Computed values

Q: What does DFT-r2SCAN give for Zr2NiPdAu2In2 (P-4m2)?
A: The DOS at EF with SOC is 0.45 per eV per atom.

Task: estimate the DFT-r2SCAN result for Hf4In2CN (P-3m1).
Answer: DOS at EF with SOC 0.39 per eV per atom

Q: What does DFT-r2SCAN give for Sr2AuGa4Al3 (P-4m2)?
A: The DOS at EF with SOC is 0.26 per eV per atom.

Task: estimate the r²SCAN+rVV10 result for CaPd2Bi3 (Pmc21).
Answer: DOS at EF with SOC 0.37 per eV per atom

Task: estimate the DFT-r2SCAN result for Ti3TaGa2C2 (P3m1).
Answer: DOS at EF with SOC 0.35 per eV per atom

Task: estimate the DFT-r2SCAN result for Mg4ZrPt15 (P4/mmm).
Answer: DOS at EF with SOC 0.85 per eV per atom and spin-orbit-corrected cohesive energy E_coh 5.18 eV/atom

Task: estimate the r²SCAN+rVV10 result for SnAs3Te6 (P21/m).
Answer: DOS at EF with SOC 0.30 per eV per atom

Q: What does DFT-r2SCAN give for PdPb2 (I4/mcm)?
A: The DOS at EF with SOC is 0.51 per eV per atom.

Q: What does DFT-r2SCAN give for Hf6Zr2Fe (P-62m)?
A: The DOS at EF with SOC is 1.17 per eV per atom and the spin-orbit-corrected cohesive energy E_coh is 5.72 eV/atom.

Q: What does DFT-r2SCAN give for Hf3CrB7 (Cmcm)?
A: The DOS at EF with SOC is 0.15 per eV per atom and the spin-orbit-corrected cohesive energy E_coh is 6.80 eV/atom.

Q: What does r²SCAN+rVV10 give for Sc4BiSb2Te (P2/m)?
A: The DOS at EF with SOC is 0.31 per eV per atom.

Task: estimate the DFT-r2SCAN result for LiSr3Os2O9 (P-3m1).
Answer: DOS at EF with SOC 0.30 per eV per atom

Q: What does DFT-r2SCAN give for Ti2TaMo (Immm)?
A: The DOS at EF with SOC is 1.04 per eV per atom.

Task: estimate the DFT-r2SCAN result for Y5ScAu6 (Immm).
Answer: DOS at EF with SOC 0.50 per eV per atom

Task: estimate the r²SCAN+U result for Ba3Ta2MoO9 (P-3m1).
Answer: DOS at EF with SOC 0.13 per eV per atom

Task: estimate the DFT-r2SCAN result for Hf4C2BiP (P-6m2).
Answer: DOS at EF with SOC 0.41 per eV per atom

Q: What does DFT-r2SCAN give for WNi5Zn4 (P4/mmm)?
A: The DOS at EF with SOC is 0.40 per eV per atom and the spin-orbit-corrected cohesive energy E_coh is 3.82 eV/atom.

Q: What does DFT-r2SCAN give for Mg3Pt2Sn2 (P63/mmc)?
A: The DOS at EF with SOC is 0.29 per eV per atom.

Q: What does DFT-r2SCAN give for Cu3SnS4 (P-43m)?
A: The DOS at EF with SOC is 0.51 per eV per atom.

Task: estimate the DFT-r2SCAN result for Pt9Cu3B5 (P-62m).
Answer: DOS at EF with SOC 0.22 per eV per atom and spin-orbit-corrected cohesive energy E_coh 5.45 eV/atom

Task: estimate the DFT-r2SCAN result for CaAu5Al (I-4m2).
Answer: DOS at EF with SOC 0.35 per eV per atom

Task: estimate the DFT-r2SCAN result for Sc4SiC2Bi (P-6m2).
Answer: DOS at EF with SOC 0.31 per eV per atom

Q: What does DFT-r2SCAN give for BaLa3Ir (C2/m)?
A: The DOS at EF with SOC is 0.87 per eV per atom.

Task: estimate the DFT-r2SCAN result for Ho3Cu4Sn4 (C2/m).
Answer: DOS at EF with SOC 0.20 per eV per atom

Task: estimate the DFT-r2SCAN result for Mg2PdSn (P4/mmm).
Answer: DOS at EF with SOC 0.30 per eV per atom

Task: estimate the DFT-r2SCAN result for Bi2Cu3O8 (P21/c).
Answer: DOS at EF with SOC 0.33 per eV per atom

Q: What does DFT-r2SCAN give for Sr2PdCu3Sn4 (P-4m2)?
A: The DOS at EF with SOC is 0.42 per eV per atom.

Task: estimate the DFT-r2SCAN result for BaAuGa2Sn (Imm2).
Answer: DOS at EF with SOC 0.34 per eV per atom

Q: What does DFT-r2SCAN give for TbPtSi (Pnma)?
A: The DOS at EF with SOC is 0.43 per eV per atom.

Task: estimate the DFT-r2SCAN result for Sr2AgIn3Sn4 (P-4m2).
Answer: DOS at EF with SOC 0.28 per eV per atom

Q: What does DFT-r2SCAN give for Y5TeS4 (C2/m)?
A: The DOS at EF with SOC is 0.45 per eV per atom.

Task: estimate the DFT-r2SCAN result for KHf4CN4 (R-3m).
Answer: DOS at EF with SOC 0.09 per eV per atom and spin-orbit-corrected cohesive energy E_coh 6.76 eV/atom